Sc2CrC3 in Pbam; r2SCAN; ⟨ε2^inter⟩ (800–2500 nm): 27
TaRhIrAl in I-4m2, #119; r2SCAN; ⟨ε2^inter⟩ (800–2500 nm): 25
RaHfAs2 in R-3m, #166; r2SCAN+rVV10; ⟨ε2^inter⟩ (800–2500 nm): 11
LaScPd5Si2 in P4/mmm; r2SCAN; ⟨ε2^inter⟩ (800–2500 nm): 38
La2PtSi3 in P6/mmm, #191; r2SCAN; ⟨ε2^inter⟩ (800–2500 nm): 17
MgIrSb in F-43m, #216; r2SCAN; ⟨ε2^inter⟩ (800–2500 nm): 16
YPtAgAu in F-43m; r2SCAN; ⟨ε2^inter⟩ (800–2500 nm): 52
BaCaAu2 in P4/mmm, #123; r2SCAN; ⟨ε2^inter⟩ (800–2500 nm): 19
GaZrS in P4/nmm; r2SCAN; ⟨ε2^inter⟩ (800–2500 nm): 13
Ca2Ir3Ga5 in Ibam, #72; r2SCAN; ⟨ε2^inter⟩ (800–2500 nm): 29
Zr4CP2N in P-3m1; r2SCAN; ⟨ε2^inter⟩ (800–2500 nm): 21
Ca2Rh2Bi in C2/c, #15; r2SCAN; ⟨ε2^inter⟩ (800–2500 nm): 29
Mg2Ir2Zn3 in C2/m, #12; r2SCAN; ⟨ε2^inter⟩ (800–2500 nm): 28
In2Nb3Se4S2 in P-6m2; r2SCAN+rVV10; ⟨ε2^inter⟩ (800–2500 nm): 13
Mn6ZnGe6 in P6/mmm, #191; r2SCAN; ⟨ε2^inter⟩ (800–2500 nm): 29
La2RhPd in Amm2, #38; r2SCAN; ⟨ε2^inter⟩ (800–2500 nm): 22
ScRu3Ga2 in P-3m1; r2SCAN; ⟨ε2^inter⟩ (800–2500 nm): 32
Ag4AuZn5 in P4/mmm, #123; r2SCAN; ⟨ε2^inter⟩ (800–2500 nm): 6.2
Cu5Au4 in P-1, #2; r2SCAN; ⟨ε2^inter⟩ (800–2500 nm): 15
Ag2Au6Zn in P42/mnm; r2SCAN; ⟨ε2^inter⟩ (800–2500 nm): 24
Sr2InN in Cmcm; r2SCAN+rVV10; ⟨ε2^inter⟩ (800–2500 nm): 14
Hf2Ni3IrSi4 in P-4m2, #115; r2SCAN; ⟨ε2^inter⟩ (800–2500 nm): 27
Sr2Ag4SbAs3 in P-4m2, #115; r2SCAN; ⟨ε2^inter⟩ (800–2500 nm): 14
Ta3Mn4Ga in P4/mmm, #123; r2SCAN; ⟨ε2^inter⟩ (800–2500 nm): 31